{"compound": "Ti2AuAl", "space_group": "I4/mmm", "method": "DFT-r2SCAN", "average volume per atom [A^3/atom]": 16}
{"compound": "Mg₄NiMn₃O₈", "space_group": "C2/m", "method": "r2SCAN+U", "calculated direct band gap [eV]": 2.47}
{"compound": "Zr₂MoSi₆(001) slab", "space_group": "C222", "system": "6.7 Å thick", "method": "DFT (LDA)", "vacuum work function [eV]": 3.8}
{"compound": "C₇H₈FNO₂S", "space_group": "P2₁/c", "method": "r2SCAN+rVV10", "N 2p orbital occupancy per atom": 4.0, "nitrogen 2p band centre (filled states only, valence band top at zero) [eV]": -4.92, "S 3p orbital occupancy per atom": 1.5, "sulfur 3p band centre (filled states only, valence band top at zero) [eV]": -6.86, "F 2p orbital occupancy per atom": 5.3, "fluorine 2p band centre (filled states only, valence band top at zero) [eV]": -5.63}
{"compound": "La2Rh3ZnSn4", "space_group": "P-4m2", "method": "DFT-r2SCAN", "abs(CQ) for Zn [MHz]": 4.52, "max. NQR freq. (Zn) [MHz]": 1.36}
{"compound": "C₁₉H₁₅BrO₃", "space_group": "P1̄", "method": "r2SCAN+rVV10", "C 2p orbital occupancy per atom": 2.7, "carbon 2p band centre (filled states only, valence band top at zero) [eV]": -4.69, "H 1s orbital occupancy per atom": 0.7, "hydrogen 1s band centre (filled states only, valence band top at zero) [eV]": -5.50, "O 2p orbital occupancy per atom": 4.4, "oxygen 2p band centre (filled states only, valence band top at zero) [eV]": -3.84}
{"compound": "HgCd₂S₃", "space_group": "Cmc2₁", "system": "lithium replacing cadmium (Li_Cd), Δμ at the growth limit of lowest defect ΔHf", "method": "r2SCAN+rVV10 with HSE06 band edges", "formation energy at the VBM for charge state +1 [eV]": 0.80, "formation energy at the VBM for charge state -1 [eV]": 1.20}
{"compound": "RbBeCl3", "space_group": "C2/m", "method": "r2SCAN+rVV10 shifted to the HSE06 gap", "E_onset (direct absorption, α = 1/μm) [eV]": 7.44, "calculated absorption edge offset above Eg [eV]": 0.18, "E_onset (direct absorption, α = 10/μm) [eV]": 8.01, "direct absorption coefficient at 589 nm [per μm]": 0.00, "ideal solar cell efficiency for a 0.5 μm thick absorber with direct absorption only [%]": 0.0}
{"compound": "Na₃Ce₂AcTe₆", "space_group": "C2/m", "method": "r2SCAN+rVV10", "EFG Vzz (Ac) [×10²¹ V/m²]": 5.38, "quadrupole asymmetry parameter for actinium": 0.15}
{"compound": "LaVSe₃", "space_group": "Pnma", "method": "DFT-r2SCAN", "mean atoms-in-molecules (AIM) charge on La [e]": 1.84, "mean atoms-in-molecules (AIM) charge on V [e]": 1.37, "mean atoms-in-molecules (AIM) charge on Se [e]": -1.07}
{"compound": "WMoO₆", "space_group": "R3", "method": "r2SCAN+U, an upper bound", "ferroelectric double-well depth [meV atom⁻¹]": 49.9, "energy barrier for polarization reversal [meV atom⁻¹]": 49.9}
{"compound": "TaFeSi", "space_group": "Pnma", "method": "DFT-r2SCAN", "maximum local moment m_max [μB]": 2.17, "magnetic polarization J [T]": 0.00, "Fermi-level spin polarization magnitude [%]": 0.00, "FM stabilisation energy against the most favourable competing order [meV per magnetic atom]": -80}
{"compound": "LiRu₂O₄", "space_group": "Pnma", "method": "DFT-r2SCAN", "Ru 4d orbital occupancy per atom": 6.2, "occupied Ru 4d band centre relative to EF [eV]": -3.31, "O 2p orbital occupancy per atom": 4.9, "occupied O 2p band centre relative to EF [eV]": -5.25}
{"compound": "HgSiO₃", "space_group": "R3̄c", "method": "DFT-HSE06", "optical transition energy (median) [eV]": 12.03}
{"compound": "ScPd₄Al₃", "space_group": "R3̄m", "method": "DFT-r2SCAN", "D(EF) [per eV per atom]": 0.39}
{"compound": "CsRb₂UO₄", "space_group": "C2/m", "method": "r2SCAN+U", "E_above_hull [meV atom⁻¹]": 0.0, "density ρ [g cm⁻³]": 6.00}
{"compound": "ScPt6Sn", "space_group": "P4/mmm", "method": "DFT-r2SCAN", "C_abs/V of a small sphere in water (400–700 nm) [μm²/μm³]": 9.7, "C_abs/V of a small sphere in water (700–1350 nm) [μm²/μm³]": 2.7}
{"compound": "U3ReO12", "space_group": "Im-3m", "system": "+0.75% biaxial strain in the (110) plane", "method": "DFT-PBEsol", "average volume per atom [A^3/atom]": 17}
{"compound": "barium yttrium oxide", "space_group": "Pnma", "system": "oxygen vacancy (V_O), on the 4c site with fractional coordinates (0.07, 0.25, 0.57)", "method": "r2SCAN with HSE06 band edges", "remark": "further charges may be stable", "zero-phonon energy for hole capture at a centre of charge +1 [eV]": 3.07, "mean energy of the phonons coupled to hole capture by a centre of charge +1 [meV]": 46, "emission peak energy for radiative hole capture in charge state +1 [eV]": 2.09}
{"compound": "TiRu₂", "space_group": "Fd3̄m", "method": "WC", "remark": "without LO-TO splitting", "highest Γ-point phonon frequency [cm-1]": 342}
{"compound": "Y₃In₃TiS₈", "space_group": "R3̄m", "system": "electrons in the conduction band", "method": "HSE06+SOC", "maximum power factor divided by relaxation time at 300 K with a Seebeck coefficient magnitude of at least 100 μV/K [×10¹⁰ W/(m K² s)]": 3.3, "maximum power factor divided by relaxation time at 600 K with a Seebeck coefficient magnitude of at least 100 μV/K [×10¹⁰ W/(m K² s)]": 11}
{"compound": "CaFeBiHfO₆", "space_group": "R3", "method": "r2SCAN+rVV10", "remark": "not the ground state", "average volume per atom [A^3/atom]": 13}
{"compound": "CaGeSe₂", "space_group": "Pnma", "method": "r2SCAN+rVV10", "formation energy from the elements [eV atom⁻¹]": -1.1}
{"compound": "NbNiCuAl", "space_group": "F4̄3m", "method": "DFT-r2SCAN", "lowest optical phonon frequency at Γ (imaginary shown as negative) [cm-1]": 137.8}